According to SevenNet-l3i5 (machine-learned potential), HfTa2TiN2 in Pm has a cell volume V (6 atoms) of 81.82 Å³.

At the DFT (r2SCAN) level, NiZrF6 in R-3 shows a cell volume V (hexagonal axes, Z = 3) of 342.5 Å³.

According to DFT-PBEsol, In2GaTe3 in P-3m1 has a cell volume V (Z = 1) of 165.7 Å³ and a volume per atom of 27.62 Å³.

According to DFT (r2SCAN), Hg2BrI in I4mm has a cell volume V of 278.2 Å³ and a number of atoms in the cell of 8.

At the DFT (LDA) level, Ta3Ag3Sn2 in P4mm shows a cell volume V of 141.2 Å³ and a number of formula units Z of 1.

At the DFT (r2SCAN) level, SnSiGe2 in Pm shows a cell volume V of 198.6 Å³ and a number of formula units Z of 2.

According to SevenNet-0+D3(BJ) (machine-learned potential), LaAgSeTe in P21/c has a cell volume V (Z = 4) of 408.2 Å³.

At the hybrid DFT (HSE06) level, ZrSnO4 in Cmmm shows a cell volume V (Z = 2) of 149.1 Å³ and a volume per atom of 12.42 Å³.

At the PET-OMat-S+D3(BJ) (machine-learned potential) level, Pb4H6Cl10Si4 in P-1 shows a cell volume V of 616.6 Å³ and a number of atoms in the cell of 24.

At the DFT (r2SCAN) level, Ba16Al31BO64 in P1 shows a cell volume V of 1649 Å³ and a number of formula units Z of 1.

At the DFT (r2SCAN) level, CuSiO in P-1 shows a cell volume V of 612.9 Å³ and a number of formula units Z of 15.

According to DFT-PBE, TiNi3GeSi3 in Pm has a cell volume V of 108.5 Å³ and a number of atoms in the cell of 8.

According to r2SCAN+rVV10, Gd(NH3)Br3 in P-1 has a cell volume V of 677.8 Å³ and a number of atoms in the cell of 32.

At the MS-PBEl level, KAg3ZrS4 in P-43m shows a cell volume V of 252.3 Å³ and a number of formula units Z of 1.

At the rigid-ion Morse (force field) level, CaZn5O6 in R3 shows a cell volume V (hexagonal axes, Z = 3) of 446.9 Å³.

According to SCAN, MgS in F-43m has a cell volume V (Z = 4) of 180.8 Å³.